First-principles data

Within AM05, barium rhodium tin germanide (BaRhSnGe2) (space group I4mm, tetragonal) is found to have a cell volume of 223.9 Å³ and a number of formula units Z of 2.